Calculated properties

compound & space group & method & plasma frequency ω_p [eV] & rms Fermi velocity ⟨v_F²⟩^(1/2) [×10⁵ m/s] & interconnect figure of merit ρλ [×10⁻¹⁶ Ω m²] & smallest intraband plasma frequency [eV] & Drude plasma energy (maximum over directions) [eV] & ρλ product along the best axis [×10⁻¹⁶ Ω m²] \\
\hline
Sc3Cu2Zn7 & R-3m & r2SCAN meta-GGA & 4.87 & 4.85 & 10.9 & 4.54 & 5.02 & 10.2 \\